optB86b-vdW run on GdSi [Pnma] finished: volume of the conventional unit cell (Z = 4) = 176.3 Å³
r2SCAN meta-GGA run on Hf3Sb4 [I4/mmm] finished: volume of the conventional unit cell (Z = 2) = 323.2 Å³, volume per atom = 23.09 Å³
r2SCAN+U run on RbCrTiV2O8 [Cm] finished: volume of the conventional unit cell (26 atoms) = 359.1 Å³, volume per atom = 13.81 Å³
r2SCAN+rVV10 run on Cd2ZnSe3 [Cc] finished: volume of the conventional unit cell = 629.3 Å³, number of formula units Z = 4
MACE-MPA-0 (machine-learned potential) run on SnGeSe4 [I-4] finished: volume of the conventional unit cell (12 atoms) = 371.0 Å³, volume per atom = 30.91 Å³
r2SCAN meta-GGA run on La2Be31Si2 [P-6] finished: volume of the conventional unit cell = 360.1 Å³, number of formula units Z = 1, volume per atom = 10.29 Å³
r2SCAN meta-GGA run on HgZnCdSe3 [Cc] finished: volume of the conventional unit cell (24 atoms) = 643.5 Å³
WC run on SiGe [P63/mmc] finished: volume of the conventional unit cell = 72.59 Å³, number of formula units Z = 2, volume per atom = 18.15 Å³
r2SCAN+rVV10 run on LiAgCdO2 [C2/m] finished: volume of the conventional unit cell (Z = 4) = 254.4 Å³
DFT (PBEsol) run on TiNbCN [R3m] finished: volume of the conventional unit cell (hexagonal axes) = 122.5 Å³, number of atoms in the cell = 12
r2SCAN meta-GGA run on CdZn5S6 [R3] finished: volume of the conventional unit cell (hexagonal axes, Z = 3) = 736.3 Å³
PET-OMAD-S (machine-learned potential) run on NaLi2Co3O6 [C2/m] finished: volume of the conventional unit cell = 202.8 Å³, number of formula units Z = 2
DFT (PBEsol) run on monoclinic CsSnCl3 [P21/c] finished: volume of the conventional unit cell = 670.5 Å³, number of atoms in the cell = 20, volume per atom = 33.53 Å³
DFT (PBEsol) run on Sc4SbAs3 [Pm-3m] finished: volume of the conventional unit cell = 168.7 Å³, number of atoms in the cell = 8
PET-OMat-S (machine-learned potential) run on MnFeGa [I4mm] finished: volume of the conventional unit cell (6 atoms) = 70.04 Å³, volume per atom = 11.67 Å³
WC run on CoNiGeSi [P21] finished: volume of the conventional unit cell (Z = 2) = 92.81 Å³
PET-MAD-S 1.6 (machine-learned potential) run on SrCuGaN [P4/nmm] finished: volume of the conventional unit cell = 137.4 Å³, number of atoms in the cell = 8
r2SCAN+U run on RaCu2O4 [Fmmm] finished: volume of the conventional unit cell = 464.8 Å³, number of atoms in the cell = 28
DFT-LDA run on Ga4SnSb2Te [I-42m] finished: volume of the conventional unit cell = 451.1 Å³, number of atoms in the cell = 16
PBEsol+D3 run on ZnTe (zinc telluride) [P63mc] finished: volume of the conventional unit cell = 338.9 Å³, number of atoms in the cell = 12
DFT (PBEsol) run on AlH3 (aluminum hydride) [Pnnm] finished: volume of the conventional unit cell = 227.6 Å³, number of atoms in the cell = 24
rVV10 run on Ti2Se3 [R-3m] finished: volume of the conventional unit cell (hexagonal axes) = 318.3 Å³, number of formula units Z = 3
DFT-LDA run on B4Al2PSb5 [P3m1] finished: volume of the conventional unit cell = 233.6 Å³, number of formula units Z = 1, volume per atom = 19.47 Å³
r2SCAN meta-GGA run on YAgZn4 [F-43m] finished: volume of the conventional unit cell (Z = 4) = 410.4 Å³